When Si(Ga)–S(O) in β-Ga2O3 is calculated with hybrid DFT (HSE06) (remark: S_O–Si_Ga(+5) has rearranged away from the named sites; S_O–Si_Ga(+5) may not be converged; the host may rearrange around S_O–Si_Ga(+5)), the metastable (5+/4+) thermodynamic transition level above the valence band edge is 1.61 eV and the metastable (5+/4+) thermodynamic transition level below the conduction band edge is 2.58 eV.
When C(O)–C(O) in monoclinic ZrO2 is calculated with PBE0 (remark: a level of C_O–C_O may be missing), the metastable acceptor ionization energy (0/-) is 4.48 eV and the metastable (-/2-) thermodynamic transition level above the valence band edge is 4.48 eV.
We ran hybrid DFT (HSE06) on Cl(O)–Cl(O) in alpha-Al2O3 and found that its metastable (2+/+) thermodynamic transition level above the valence band edge is 7.23 eV, its metastable (2+/+) thermodynamic transition level below the conduction band edge is 0.88 eV, its metastable (+/0) thermodynamic transition level above the valence band edge is 6.92 eV and its metastable donor ionization energy (+/0) is 1.19 eV.
When In(Cd)–In(Cd) in zinc-blende CdTe is calculated with hybrid DFT (HSE06), the metastable (2+/+) thermodynamic transition level above the valence band edge is 1.48 eV, the metastable (2+/+) thermodynamic transition level below the conduction band edge is 0.03 eV, the metastable (+/0) thermodynamic transition level above the valence band edge is 1.47 eV and the metastable donor ionization energy (+/0) is 0.04 eV.
When V(Ti)–F(O) in rutile TiO2 (No. 136) is calculated with hybrid DFT (HSE06) (remark: sensitive to the host's soft mode; the host may rearrange around F_O–v_Ti(0); F_O–v_Ti can rearrange into a lower defect), the metastable acceptor ionization energy (0/-) is 1.30 eV and the metastable (0/-) thermodynamic transition level below the conduction band edge is 2.08 eV.
We ran DFT (r2SCAN) on Ta on Hf's site in HfZrO4 (Pc) (an ordered alloy) and found that its metastable (-/2-) thermodynamic transition level above the valence band edge is 4.44 eV.
We ran DFT (r2SCAN) on Si(N) in beta-Si3N4 and found that its metastable (+/0) thermodynamic transition level above the valence band edge is 2.96 eV and its metastable acceptor ionization energy (0/-) is 2.18 eV.
When Zr(Sc)–Zr(Sc) in cubic Sc2O3 is calculated with hybrid DFT (HSE06), the metastable (2+/+) thermodynamic transition level above the valence band edge is 4.77 eV, the metastable (2+/+) thermodynamic transition level below the conduction band edge is 0.93 eV, the metastable (+/0) thermodynamic transition level above the valence band edge is 4.70 eV and the metastable donor ionization energy (+/0) is 0.99 eV.
When N on As's site next to a vacancy of As in zinc-blende GaAs (F-43m) is calculated with DFT (r2SCAN) (remark: N_As–v_As can rearrange into a lower defect), the metastable (3+/2+) thermodynamic transition level above the valence band edge is 0.01 eV, the metastable (+/0) thermodynamic transition level above the valence band edge is 0.56 eV and the metastable acceptor ionization energy (0/-) is 0.50 eV.
We ran hybrid DFT (HSE06) on C on O's site next to interstitial Li in alpha-quartz SiO2 (P3221) (remark: C_O–Li_i(+1) is lower with its parts further apart) and found that its metastable (2+/+) thermodynamic transition level above the valence band edge is 0.97 eV and its metastable (2+/+) thermodynamic transition level below the conduction band edge is 6.81 eV.
We ran hybrid DFT (HSE06) on Ga(Sn)–F(O) in tetragonal SnO and found that its metastable (2+/+) thermodynamic transition level above the valence band edge is 0.50 eV and its metastable (2+/+) thermodynamic transition level below the conduction band edge is 0.11 eV.